Simulation summary

trigonal Hf3CN2 [P-3m1] by GGA-PBE => cell volume V 72.19 Å³, number of atoms in the cell 6
bromargyrite (silver bromide) by PET-OMAD-S (machine-learned potential) => cell volume V 182.9 Å³, number of formula units Z 4
monoclinic GdSbO4 [P2/c] by PET-OMat-S (machine-learned potential) => unit cell volume (12 atoms) 160.3 Å³, volume per atom 13.36 Å³
cubic VIrCoGa [F-43m] by r²SCAN => volume of the unit cell (16 atoms) 209.1 Å³, volume per atom 13.07 Å³
tetragonal In2SbBi [P4mm] by r²SCAN+rVV10 => unit cell volume 119.0 Å³, number of formula units Z 1
cubic Bi3Re3O11 [Pn-3] by r²SCAN => unit cell volume 826.2 Å³, number of atoms in the cell 68
monoclinic Ti4Ir4Si3Ge [Pm] by r²SCAN => cell volume V 175.9 Å³, number of formula units Z 1
orthorhombic Ta2Se5 [Pmmn] by r²SCAN+rVV10 => conventional cell volume 445.0 Å³, number of atoms in the cell 14
tetragonal Ti2Au2AlIn [P-4m2] by GGA-PBEsol => unit-cell volume (6 atoms) 115.8 Å³
NbCoCuGa [F-43m] by r²SCAN => unit cell volume (16 atoms) 212.8 Å³, volume per atom 13.30 Å³
monoclinic TiTaMo4 [P2/m] by r²SCAN => conventional cell volume 96.38 Å³, number of formula units Z 1, volume per atom 16.06 Å³
tetragonal Hf2ZrNi4As4 [I-42m] by GGA-PBEsol => cell volume 372.6 Å³, number of atoms in the cell 22